Calculated properties

K$_2$PoCl$_8$ (space group C2/m) | r²SCAN shifted to the HSE06 gap+SOC | long-wavelength refractive index 1.85 | clamped-ion dielectric permittivity ε(∞) 3.42 | refractive index at 589 nm 1.94 | Δn (long-wavelength limit) 0.248 | Δn(589 nm) 0.292 | reciprocal dispersive power 12
InBi$_2$AgS$_5$ (space group Cmc2$_1$), $\mathrm{Sn_{In}}$, in the growth environment that most promotes this defect | r²SCAN with HSE06 band edges | E$_f$(q = +1, E$_F$ = E$_{VBM}$) -0.72 eV | E$_f$(q = 0, E$_F$ = E$_{VBM}$) 0.46 eV | E$_f$(q = -1, E$_F$ = E$_{VBM}$) 1.44 eV
anti-Ruddlesden-Popper Ca4Sb2O (space group I4/mmm), Li on Ca's site, site 4c at 0 0.5 0 | hybrid DFT (HSE06) | trap level E$_t$ − E$_v$ (-/0) 0.01 eV | trap depth E$_c$ − E$_t$ (-/0) 1.53 eV
Sn$_2$Pt$_2$Ba (space group C2/m) | DFT (r2SCAN) | E$_f$ -0.8 eV per atom